Simulation summary

r²SCAN predicts that Hf₂ZrV₉ [R3̄m] has a total spin mag. moment incl. SO coupling of 0.21 μB per formula unit. r²SCAN gives Y₈Sn₅Bi [I4̄] a total spin mag. moment incl. SO coupling of 0.92 μB per formula unit. r²SCAN+rVV10 gives Fr₂U₃Se₈ [C2/m] a total spin mag. moment incl. SO coupling of 1.87 μB per formula unit. r²SCAN gives Bi₃B₆O₁₄ [P1] a total spin mag. moment incl. SO coupling of 1.00 μB per formula unit.